Simulation summary

Al4PAsSb2 in Cm by r²SCAN → cell volume V 404.9 Å³, number of formula units Z 2
HgAsSb in P3m1 by SevenNet-0+D3(BJ) (machine-learned potential) → unit cell volume 73.85 Å³, number of formula units Z 1
Sn2SeS in Pm by LDA → unit cell volume 95.29 Å³, number of formula units Z 1, volume per atom 23.82 Å³
orthorhombic LaCoRu2B2 in Cmmm by r²SCAN → conventional cell volume (12 atoms) 154.3 Å³
monoclinic Tl3TmTe6 in C2/m by r2SCAN+rVV10 → conventional cell volume (40 atoms) 1348 Å³
trigonal In2TeSe in P3m1 by LDA → unit cell volume 248.9 Å³, number of formula units Z 2, volume per atom 31.11 Å³
trigonal BaLaCd2Zn2 in P-3m1 by mBEEF → unit cell volume 170.1 Å³, number of atoms in the cell 6
orthorhombic Hg2Zn3Se5 in Imm2 by HSE06 → unit cell volume 509.4 Å³, number of formula units Z 2, volume per atom 25.47 Å³
monoclinic Cd2Zn3SeSTe3 in Cm by r²SCAN → volume of the conventional unit cell 1119 Å³, number of formula units Z 4
rhombohedral Cu6SeS3Cl4 in R3 by r²SCAN → conventional cell volume (hexagonal axes) 874.1 Å³, number of formula units Z 3, volume per atom 20.81 Å³
monoclinic NiPt3B2 in Pm by r²SCAN → unit-cell volume (6 atoms) 73.32 Å³
orthorhombic Bi24V2O41 in P222 by HSE06 → volume of the conventional unit cell 1099 Å³, number of atoms in the cell 67
orthorhombic MgMn2O4 in Cmcm by PET-OMat-S (machine-learned potential) → cell volume 283.2 Å³, number of formula units Z 4
orthorhombic AlGaB4 in Immm by PBEsol → unit cell volume (12 atoms) 106.5 Å³
tetragonal Ca2ZrO4 in I4/mmm by r²SCAN → unit cell volume 202.0 Å³, number of formula units Z 2, volume per atom 14.43 Å³
MnVO4 in Cmcm by HSE06 → volume of the conventional unit cell 282.0 Å³, number of formula units Z 4
rhombohedral InAl2BSb4 in R3m by r2SCAN+D3(BJ)-ATM → cell volume (hexagonal axes) 665.4 Å³, number of formula units Z 3, volume per atom 27.72 Å³
BeMn3Te4 in P-4m2 by r²SCAN → unit cell volume 233.9 Å³, number of atoms in the cell 8
orthorhombic Au3Bi in Pmmn by r²SCAN → unit cell volume 167.9 Å³, number of atoms in the cell 8
LuNiAl4 in Cmcm by PBE → volume of the unit cell (24 atoms) 405.4 Å³, volume per atom 16.89 Å³
monoclinic In5AlN4P2 in Cm by PBE → volume of the unit cell 430.4 Å³, number of formula units Z 2
orthorhombic Hg3SiTe in Pmmm by LDA → unit cell volume (5 atoms) 119.9 Å³
Cu5Ge in R32 by PBEsol → volume of the conventional unit cell (hexagonal axes, 18 atoms) 213.7 Å³
hexagonal YAuGe in P63mc by r²SCAN → volume of the conventional unit cell (Z = 2) 125.5 Å³